Within PET-OMAD-S (machine-learned potential), LiSbTe2 (R-3m, #166) is found to have an entropy at 298.15 K of 176.36 J/(mol K).

TiSiSe (P4/nmm, #129) was studied in DFT (PBEsol), where its min. optical phonon freq. at Γ (imag. as negative) equals 140.3 cm-1, its average linear thermal expansion coefficient at 300 K equals 9.823 ppm/°C, its CTE perpendicular to c at 300 K equals 6.908 ppm/°C, its linear expansion coefficient α_∥c at 300 K equals 15.65 ppm/°C, its mode-averaged Grüneisen parameter at T = 300 K equals 1.584 and its molar heat capacity at constant pressure and 300 K equals 66.99 J/(mol K).

Within self-consistent phonons (a learned potential corrected by r²SCAN, on DFT's structure as the potential relaxed it when warm), Ta3Rh3ZnSb2 (Imm2, #44) (temperature: 300) is found to have a S_vib (300 K, SCPH, r2SCAN-corrected MLIP) of 298.8 J/(mol K), a dynamical stabilization temperature (SCPH, r2SCAN-corrected potential) of 0.0 K and a degree of anharmonicity σ at 300 K from SCPH with a machine-learned potential corrected to r2SCAN, neglecting zero-point vibrations of 0.14.

Within a learned potential, harmonic, at constant volume, on a structure that the potential relaxed and DFT didn't, LiNbH6Si2O10 (P1, #1) is found to have a lattice specific heat C_v at 298 K (harmonic phonons, ML potential) of 288 J/(mol K).

Within DFT (PBEsol), ThCr2Si2-type Co2ScSi2 is found to have a min. optical phonon freq. at Γ (imag. as negative) of 196.8 cm-1, an average linear thermal expansion coefficient at 300 K of 7.952 ppm/°C, a mode-averaged Grüneisen parameter at T = 300 K of 1.517, a molar heat capacity at constant pressure and 300 K of 108.70 J/(mol K) and an entropy at 298.15 K of 111.25 J/(mol K).

PH4Cl (F-43m) was studied in a learned potential, harmonic, at constant volume, on a structure that the potential relaxed and DFT didn't, where its lattice specific heat C_v at 298 K (harmonic phonons, ML potential) equals 74.4 J/(mol K).

Within PBEsol, quasi-harmonic to first order, at constant pressure, Ca2LaAlO5 (P4mm) is found to have an isobaric heat capacity C_p at 300 K (PBEsol) of 186.3 J/(mol K).

LaZn5 (P6/mmm, #191) was studied in DFT (PBEsol), where its min. optical phonon freq. at Γ (imag. as negative) equals 83.16 cm-1, its average linear thermal expansion coefficient at 300 K equals 17.85 ppm/°C, its mode-averaged Grüneisen parameter at T = 300 K equals 1.928, its molar heat capacity at constant pressure and 300 K equals 150.66 J/(mol K) and its entropy at 298.15 K equals 235.62 J/(mol K).